| formula | symmetry | system | method | remark | result | experiment |
|---|---|---|---|---|---|---|
| Au4In3Sn2Sb | P3m1 | - | r²SCAN | - | shortest Au–In distance 2.78 angstrom; shortest Au–Sn distance 2.79 angstrom; shortest Au–Sb distance 2.98 angstrom | - |
| AuBiMg2Pd4 | R-3m | (11-20)-oriented surface, slab thickness = 9.1 Å | r²SCAN | - | surface energy γ 0.91 J m-2 | - |
| NaPZn | P4/nmm | carbon incorporated on the phosphorus sublattice (CP), in the growth limit that most favours this defect | r²SCAN with HSE06 band edges | - | formation energy in the +1 charge state with the Fermi level at the valence band maximum 3.29 eV; formation energy in the 0 charge state with the Fermi level at the valence band maximum 2.97 eV; formation energy in the -1 charge state with the Fermi level at the valence band maximum 3.38 eV | - |
| Zr3GeO8(001)/SiO2(110) (I-42d) | - | - | r²SCAN+rVV10 | - | minimum atom–atom distance between film and substrate 1.68 angstrom | - |
| Cr3GaN | P-4m2 | - | PBEsol+DMFT at 600 K with a fixed double counting | - | DMFT magnetic-ion character of the band-edge states (lesser of the two edge values, 0 if there is no gap or a broad band defines it) 0.00 % | - |
| Ag3BrI2 | Imm2 | - | LDA | - | compression modulus 42 GPa | - |
| SrCaTe2 | R-3m | - | r²SCAN+rVV10 | - | percent change in lattice parameter a per 1% change in volume 0.34; Δc/c (%) per 1% ΔV/V 0.32 | - |
| AgCFeO6Se | R3 | (10-17)-oriented surface | r²SCAN+U | - | surface energy γ 0.36 J m-2 | - |
| CuMg14NiO16 | Pmmm | - | r²SCAN+U | - | hole mass parallel to the c-axis 1.5 m_e; m*_h,a 3.6 m_e; effective hole mass parallel to b 35 m_e | - |
| Al2MnNi9 | P4/mmm | - | r²SCAN | - | formation energy -0.34 eV atom⁻¹ | - |
| FeS | Cmme | - | r²SCAN+rVV10 | - | formation energy relative to the convex hull 0.0 meV/atom; cohesive energy (E_coh) 4.53 eV atom⁻¹; ρ 3.98 g/cm^3 | FeS (phase not stated): cohesive energy 792 kJ/mol, or 4.1 eV per atom (heats of formation); FeS (troilite, P-62c): density 4.84 g/cm³ (X-ray density) |
| infinite-layer BaCuO2 | - | fluorine incorporated on the oxygen sublattice (FO), site fraction 1/16 | PBEsol | doubtful | energy of substitution -1.83 eV | - |
| amorphous Zn38.1Al9.5O52.4 | - | - | r²SCAN+rVV10 | a learned potential made the glass; this method failed its lab check; its conductivities tend to be low | harmonic Allen-Feldman heat conductivity at 300 K 0.741 W/(m·K); α(300 K) 0.279 mm²/s | - |
| Ca3Ga3SbSi2O14 | P321 | electrons | HSE06 + SOC | - | max. power factor/τ (T = 300 K) 2.8 ×10¹⁰ W/(m K² s); max. power factor/τ (T = 600 K) 7.5 ×10¹⁰ W/(m K² s); max. power factor/τ (T = 900 K) 13 ×10¹⁰ W/(m K² s) | - |
| Fe4HfTa | F-43m | (100)-oriented surface, outermost layer a half layer of Hf, subsurface 2 Fe | r²SCAN | - | vacuum work function 3.87 eV | - |
| Ca2CrO6Rh | P2_1/c | - | HSE06 | - | calculated E_gap 0.68 eV | - |